Calculated properties

1. Cu₃Cs₄F₈ (Immm, orthorhombic): DFT (PBE) cell volume V (Z = 2) 722.7 Å³, volume per atom 24.09 Å³